Compound & Space group & Functional & Remark & Result \\
\hline
PdAu6 & R-3m & PBEsol & - & unit-cell volume (hexagonal axes) 349.9 Å³; number of atoms in the cell 21 \\
Hf₂Ti₂NbN₅ & #8 & LDA & - & volume of the unit cell (Z = 2) 205.1 Å³ \\
α-quartz GeO₂ & #152 & PET-MAD-S 1.6+D3(BJ) (machine-learned potential) & - & unit cell volume (Z = 3) 120.6 Å³; volume per atom 13.40 Å³ \\
TaMo8 & I4/mmm & SevenNet-0 (machine-learned potential) & - & cell volume (18 atoms) 291.3 Å³ \\
PbCl₂ & #29 & r²SCAN+rVV10 & - & volume of the unit cell 340.7 Å³; number of atoms in the cell 12 \\
EuO & #194 & r²SCAN+rVV10 & - & volume of the unit cell 64.40 Å³; number of atoms in the cell 4 \\
CdCoSe₂ & #115 & rVV10 & not the ground state & cell volume V 97.02 Å³; number of formula units Z 1 \\
CeRh₂Ge₂ & #139 & SevenNet-0 (machine-learned potential) & - & cell volume V (Z = 2) 183.0 Å³ \\
CuCrTaO₆ & #102 & r²SCAN+U & - & volume of the unit cell (18 atoms) 185.6 Å³ \\
CaNH & R3m & optB86b-vdW & - & conventional cell volume (hexagonal axes) 100.1 Å³; number of atoms in the cell 9 \\
LiSr₂Al(CN₂)₄ & #60 & r²SCANh & - & conventional cell volume (64 atoms) 832.0 Å³; volume per atom 13.00 Å³ \\
Ta₃TiVN₅ & #156 & HISS & - & unit-cell volume 99.30 Å³; number of atoms in the cell 10 \\
Sc2ZrN2S2 & P-6m2 & MACE-MPA-0 (machine-learned potential) & - & cell volume V (7 atoms) 118.9 Å³ \\
SrCr₇O₁₂ & #204 & MACE-MPA-0 (machine-learned potential) & - & unit-cell volume (Z = 2) 420.0 Å³ \\
CoGa₂F₉ & #12 & r2SCAN & - & unit cell volume 323.0 Å³; number of atoms in the cell 24 \\
C₇H₈N₄S & #4 & rVV10 & doubtful: the cell isn't fully relaxed & volume of the unit cell (40 atoms) 398.9 Å³ \\
Zn₂SeTe & #156 & PBE & - & unit-cell volume 106.2 Å³; number of formula units Z 1 \\
PtAuAg₂ & #187 & LDA & - & unit cell volume (Z = 1) 63.12 Å³ \\
Hf₂ZrC₃ & #139 & PET-OMAD-S (machine-learned potential) & - & cell volume 148.9 Å³; number of atoms in the cell 12 \\
In₂Ga₅Sb₄As₃ & #8 & HSEsol & - & unit cell volume (Z = 2) 756.1 Å³ \\
Sr₂MgAl & #99 & PBEsol & - & unit cell volume (Z = 1) 134.4 Å³ \\
Y₂AgPt₅P₂ & #107 & r2SCAN & - & unit cell volume 351.6 Å³; number of formula units Z 2; volume per atom 17.58 Å³ \\
hexagonal CdSe & - & r2SCAN & - & volume of the conventional unit cell (Z = 2) 115.7 Å³ \\
CrCo₂Pt₄ & #12 & r2SCAN & - & unit cell volume 785.7 Å³; number of atoms in the cell 56; volume per atom 14.03 Å³ \\
SrNiMnAs2 & I-4m2 & SevenNet-0 (machine-learned potential) & - & conventional cell volume (10 atoms) 191.7 Å³ \\
Sc2InN3 & P-3m1 & PET-OMat-S (machine-learned potential) & - & unit cell volume 72.14 Å³; number of formula units Z 1 \\
Sr₂NiTaO₆ & #225 & PBE+U & - & unit cell volume (Z = 4) 507.2 Å³; volume per atom 12.68 Å³ \\
Al₂S₃ & #164 & HSE06+D3 & - & volume of the unit cell (Z = 1) 88.20 Å³ \\
CoPt3Ni2Ti3 & Imm2 & MACE-MPA-0 (machine-learned potential) & - & conventional cell volume 266.8 Å³; number of formula units Z 2 \\
PtSi2 & Fm-3m & PBEsol & - & cell volume V 190.9 Å³; number of formula units Z 4 \\
In₂AlGa₂As₄Sb & #8 & PBEsol & - & cell volume V (20 atoms) 520.6 Å³ \\
KTa₂Mo₂Si₈N₁₆ & #38 & r2SCAN & - & unit cell volume (Z = 2) 714.6 Å³ \\